DFT (r2SCAN) predicts that the La$_{3}$Sn(100) surface [Pm$\bar{3}$m] (remark: on the LaSn side of (100), N next to La, H to Sn) has a NH$_{3}$ dissociated-state energy with the fragments next to each other (r2SCAN meta-GGA) of -0.52 eV.